{"formula": "HfAg5", "sg": "C2/m", "xc": "r²SCAN", "C46 [GPa]": -8.5}
{"formula": "SrZnSn(PO4)2", "sg": "P-1", "xc": "r²SCAN", "C11 [GPa]": 94.5, "C12 [GPa]": 34.2, "C13 [GPa]": 27.1, "C22 [GPa]": 75.0, "C23 [GPa]": 27.4, "C33 [GPa]": 76.0}
{"formula": "V3Mo2B6", "sg": "Cmmm", "xc": "r²SCAN", "C44 [GPa]": 227, "C55 [GPa]": 253, "C66 [GPa]": 224}
{"formula": "PN2H", "sg": "P212121", "xc": "r²SCAN", "C11 [GPa]": 159, "C12 [GPa]": -25.6, "C13 [GPa]": 44.3, "C22 [GPa]": 140, "C23 [GPa]": 76.5, "C33 [GPa]": 165}
{"formula": "CoNi2ZnN", "sg": "P4/mmm", "xc": "r²SCAN", "C11 [GPa]": 363, "C12 [GPa]": 131, "C13 [GPa]": 122, "C33 [GPa]": 415, "C44 [GPa]": 81.8, "C66 [GPa]": 61.4}
{"formula": "Rh4Sn3As", "sg": "Pm", "xc": "r²SCAN", "C44 [GPa]": 56.0, "C55 [GPa]": 73.2, "C66 [GPa]": 91.6, "C15 [GPa]": -7.2, "C25 [GPa]": -1.2, "C35 [GPa]": 3.4}
{"formula": "Sr4Zn3In", "sg": "Pmm2", "xc": "r²SCAN", "C11 [GPa]": 55.7, "C12 [GPa]": 22.6, "C13 [GPa]": 18.3, "C22 [GPa]": 29.3, "C23 [GPa]": 23.0, "C33 [GPa]": 33.9}
{"formula": "C5H8NO8PSr2", "sg": "P-1", "xc": "r2SCAN+rVV10", "C44 [GPa]": 19.8, "C55 [GPa]": 10.1, "C66 [GPa]": 28.8, "C14 [GPa]": 1.0, "C15 [GPa]": 5.4, "C16 [GPa]": 4.2}
{"formula": "Pa2C2S", "sg": "C2/c", "xc": "r²SCAN", "C11 [GPa]": 164, "C12 [GPa]": 78.9, "C13 [GPa]": 75.5, "C22 [GPa]": 222, "C23 [GPa]": 62.0, "C33 [GPa]": 252}
{"formula": "HfNi4Rh", "sg": "F-43m", "xc": "r²SCAN", "C11 [GPa]": 357, "C12 [GPa]": 149, "C44 [GPa]": 112}
{"formula": "SrW2O6", "sg": "C2/m", "xc": "r2SCAN+U", "C11 [GPa]": 199, "C12 [GPa]": 126, "C13 [GPa]": 55.1, "C22 [GPa]": 203, "C23 [GPa]": 59.0, "C33 [GPa]": 97.5}
{"formula": "CsCr5Se8", "sg": "C2/m", "xc": "r²SCAN", "C44 [GPa]": 33.6, "C55 [GPa]": 25.7, "C66 [GPa]": 35.3, "C15 [GPa]": 2.3, "C25 [GPa]": 6.6, "C35 [GPa]": 12.7}
{"formula": "Nb2Te3", "sg": "P21/m", "xc": "r²SCAN", "C46 [GPa]": 12.1}
{"formula": "K3SbO4", "sg": "P2/c", "xc": "r²SCAN", "C46 [GPa]": -14.2}
{"formula": "Y6RhAg5", "sg": "Cmmm", "xc": "r²SCAN", "C44 [GPa]": 32.2, "C55 [GPa]": 31.0, "C66 [GPa]": 26.3}
{"formula": "Pb2Ti4O9F2", "sg": "C2/m", "xc": "r²SCAN", "C44 [GPa]": 80.0, "C55 [GPa]": 49.1, "C66 [GPa]": 63.3, "C15 [GPa]": 19.8, "C25 [GPa]": 12.7, "C35 [GPa]": 3.8}
{"formula": "HfNb2Mo", "sg": "Immm", "xc": "r²SCAN", "C44 [GPa]": 80.4, "C55 [GPa]": 69.3, "C66 [GPa]": 27.8}
{"formula": "Sr3Sn2S7", "sg": "Pbam", "xc": "r²SCAN", "C44 [GPa]": 28.3, "C55 [GPa]": 27.2, "C66 [GPa]": 22.4}
{"formula": "Sr4RhCu3", "sg": "Pmm2", "xc": "r²SCAN", "C11 [GPa]": 62.0, "C12 [GPa]": 19.1, "C13 [GPa]": 24.9, "C22 [GPa]": 54.2, "C23 [GPa]": 24.4, "C33 [GPa]": 37.2}
{"formula": "Ba3Fe2Ge4O14", "sg": "C2", "xc": "r2SCAN+U", "C11 [GPa]": 145, "C12 [GPa]": 66.5, "C13 [GPa]": 67.7, "C22 [GPa]": 109, "C23 [GPa]": 77.0, "C33 [GPa]": 160}
{"formula": "Zr2NbGe", "sg": "P4/mmm", "xc": "r²SCAN", "C11 [GPa]": 178, "C12 [GPa]": 121, "C13 [GPa]": 87.2, "C33 [GPa]": 206, "C44 [GPa]": 61.1, "C66 [GPa]": 47.2}
{"formula": "ZnMnF4", "sg": "Pnc2", "xc": "r2SCAN+U and HSE06", "C44 [GPa]": 42.8, "C55 [GPa]": 23.2, "C66 [GPa]": 38.9}
{"formula": "LaPdCu", "sg": "P-6m2", "xc": "r²SCAN", "C11 [GPa]": 122, "C12 [GPa]": 104, "C13 [GPa]": 59.1, "C33 [GPa]": 89.2, "C44 [GPa]": 20.1}
{"formula": "Sr4AlSn3", "sg": "Pmm2", "xc": "r²SCAN", "C44 [GPa]": 18.8, "C55 [GPa]": 24.3, "C66 [GPa]": 33.4}
{"formula": "nickel monophosphide", "sg": "Pbca", "xc": "r²SCAN", "C11 [GPa]": 282, "C12 [GPa]": 99.9, "C13 [GPa]": 87.1, "C22 [GPa]": 273, "C23 [GPa]": 135, "C33 [GPa]": 275}
{"formula": "Ga3SiCN3", "sg": "Pm", "xc": "r²SCAN", "C46 [GPa]": 3.1}
{"formula": "ErCuW2O8", "sg": "P-1", "xc": "r²SCAN", "C24 [GPa]": 5.5, "C25 [GPa]": 12.4, "C26 [GPa]": -40.7, "C34 [GPa]": 5.8, "C35 [GPa]": -15.3, "C36 [GPa]": -22.2}
{"formula": "Y3Pt4Ga2", "sg": "C2/m", "xc": "r²SCAN", "C11 [GPa]": 132, "C12 [GPa]": 127, "C13 [GPa]": 97.8, "C22 [GPa]": 184, "C23 [GPa]": 124, "C33 [GPa]": 138}
{"formula": "CaCo2GeP", "sg": "I4mm", "xc": "r²SCAN", "C11 [GPa]": 220, "C12 [GPa]": 37.5, "C13 [GPa]": 64.3, "C33 [GPa]": 136, "C44 [GPa]": 84.9, "C66 [GPa]": 84.0}
{"formula": "TiW", "sg": "P21/m", "xc": "r²SCAN", "C44 [GPa]": 79.0, "C55 [GPa]": 68.8, "C66 [GPa]": 82.1, "C15 [GPa]": 9.3, "C25 [GPa]": -2.3, "C35 [GPa]": -8.8}
{"formula": "La4S7", "sg": "I-42m", "xc": "r²SCAN", "C11 [GPa]": 127, "C12 [GPa]": 60.2, "C13 [GPa]": 48.2, "C33 [GPa]": 138, "C44 [GPa]": 37.4, "C66 [GPa]": 46.4}
{"formula": "IrZnGa4", "sg": "I4/mcm", "xc": "r²SCAN", "C11 [GPa]": 160, "C12 [GPa]": 66.5, "C13 [GPa]": 72.0, "C33 [GPa]": 242, "C44 [GPa]": 8.4, "C66 [GPa]": 36.3}